Calculated properties

When an isolated sheet of MoS2Se2Ta is calculated with r2SCAN+rVV10 (remark: doubtful), the work function is 6.00 eV.

When the (10-17) facet of rhombohedral CoFe2Mn2 in R-3m is calculated with r2SCAN, the work function is 3.95 eV.

We ran r2SCAN on the (10-4) facet of monoclinic IrLaMg3 in P21/m and found that its work function is 3.49 eV.

We ran r2SCAN on the (001) facet of tetragonal Co4Mn3Si in I4/mmm (MnSi-terminated, with 2 Co beneath) and found that its work function is 3.55 eV.

When the (101) facet of alpha-diplatinum silicide is calculated with RPBE, the work function is 4.81 eV. Experiment gives Pt2Si (I4/mmm) a work function of 5.6 eV (approximate mid-value of reported values).

When the (100) facet of tetragonal Al8Cu4Nd in I4/mmm (NdAl4-terminated, with Al beneath) is calculated with r2SCAN, the work function is 3.89 eV.

When the (001) facet of tetragonal Co3FeGa4 in P4/mmm (terminated by a half-occupied layer of Ga, with Fe beneath) is calculated with r2SCAN, the work function is 4.34 eV.

We ran r2SCAN on the (110) facet of monoclinic La3S8Y4 in C2/m (terminated by 4 S, with LaY3 beneath) and found that its work function is 5.53 eV.

When the (110) facet of orthorhombic osmium disilicide in Cmce is calculated with r2SCAN+rVV10, the work function is 4.96 eV.

When the (001) surface of Y6PdZn5 in Immm (ending in Y2PdZn over Y2Zn2) is calculated with r2SCAN, the work function is 3.49 eV.

We ran r2SCAN on the (210) surface of CaCr2Al10 in P4/nmm (ending in 2 Al over 4 Al) and found that its work function is 4.31 eV.

When the (110) facet of filled skutterudite P12Ru4Y (terminated by a half-occupied layer of P, with 2 P beneath) is calculated with r2SCAN, the work function is 4.64 eV.

We ran r2SCAN on the (107) surface of Fe5Co4 in I4/mmm and found that its work function is 4.63 eV.

When the (101) facet of tetragonal Al8Fe4La in I4/mmm (Al-terminated, with LaFe2Al2 beneath) is calculated with r2SCAN, the work function is 3.79 eV.

We ran r2SCAN+rVV10 on the (1-11) facet of triclinic In5Sb3SnTe in P1 (terminated by 2 In (out of 5 In), with SnSb3Te beneath) and found that its work function is 4.32 eV.

When a (100) thin film of GePt2SrZn (slab thickness of about 9 Å, indexed in the ordered cell, Pt atoms nearest the surface replaced with Pd) is calculated with r2SCAN, the work function is 3.69 eV.

When the (100) facet of tetragonal Ga4V2Zr in I4/mmm (terminated by 2 Ga, with ZrV2 beneath) is calculated with r2SCAN, the work function is 4.52 eV.

When an isolated sheet of monoclinic PtTe6V2 in C2/m (2 layers thick) is calculated with r2SCAN+D3(BJ)-ATM, the work function is 5.09 eV.

We ran r2SCAN on the (001) facet of orthorhombic CaCuSn3 in Cmmm (CuSn2-terminated, with CaSn beneath) and found that its work function is 4.66 eV.

We ran r2SCAN on the (001) facet of ThCr2Si2-type Pd2Sb2Sr (Sb-terminated, with 2 Pd beneath) and found that its work function is 4.60 eV.

We ran r2SCAN on the (110) facet of cubic AlMo2Ti in F-43m (6.6 Å thick film) and found that its work function is 4.47 eV.

When the (100) facet of Heusler Pd2ScSn (ScSn-terminated, with 2 Pd beneath) is calculated with r2SCAN, the work function is 3.69 eV.

We ran r2SCAN on the (0001) surface of SnGe in P63mc (ending in Sn over Ge) and found that its work function is 4.48 eV.

When the (0001) facet of trigonal CoGaMn in P-3m1 is calculated with r2SCAN, the work function is 3.67 eV.

We ran r2SCAN+rVV10 on the (110) facet of orthorhombic Ba6Bi3O in Cmc21 (Ba-terminated, with Bi and Ba beneath) and found that its work function is 2.81 eV.

We ran r2SCAN on the (10-11) facet of rhombohedral Os3WZr3 in R-3 and found that its work function is 3.44 eV.

We ran r2SCAN on the (01-12) facet of rhombohedral Ta6Zn7 in R-3m and found that its work function is 4.29 eV.

We ran r2SCAN on the (001) facet of tetragonal ReW in P4/nmm and found that its work function is 4.20 eV.

When the (11-1) facet of monoclinic CuLa2S6Sb in P21/c (terminated by a half-occupied layer of S, with La beneath) is calculated with r2SCAN, the work function is 5.52 eV.

We ran r2SCAN on the (111) surface of YCu4In in F-43m (ending in Y over Cu) and found that its work function is 2.92 eV.

We ran r2SCAN+SOC on the (110) facet of orthorhombic AgSeY2 in Cmcm (7.8 Å thick film) and found that its work function is 2.89 eV.

We ran r2SCAN on the (101) facet of tetragonal FeNiSi4 in P4/mmm (spin-paired calculation) and found that its work function is 5.20 eV.